Computed values

Within r²SCAN+rVV10, monolayer LaOBr stacked on monolayer WSe<sub>2</sub> is found to have an interface binding energy of 12.8 meV/Å², a d<sub>int</sub> of 3.54 Å and an interfacial dipole step ΔV of -0.0681 eV. Ba2Zn2GeSi (P-6m2) was studied in r2SCAN, where its barium 5d density of states at the Fermi energy per eV per barium atom equals 0.28, its zinc 3d density of states at the Fermi energy per eV per zinc atom equals 0.006, its germanium 4s density of states at the Fermi energy per eV per germanium atom equals 0.002, its germanium 4p density of states at the Fermi energy per eV per germanium atom equals 0.25 and its silicon 3p density of states at the Fermi energy per eV per silicon atom equals 0.14. hexagonal Tl(0001) on top of cubic Rb<sub>2</sub>Te(111) was studied in r²SCAN+rVV10 with HSE06 band edges (remark: this method failed a lab check: a barrier's change between two metals on one substrate), where its φ<sub>Bn</sub> equals 0.914 eV and its φ<sub>Bp</sub> equals 1.61 eV. Within r2SCAN, Ti<sub>2</sub>CuZn (P4/mmm) is found to have an interband imaginary permittivity ε″ at 0.5 eV of 56, an interband imaginary permittivity ε″ at 0.75 eV of 30, an interband imaginary permittivity ε″ at 1 eV of 29, an interband imaginary permittivity ε″ at 1.25 eV of 26, an interband imaginary permittivity ε″ at 1.5 eV of 24 and an interband imaginary permittivity ε″ at 2 eV of 19.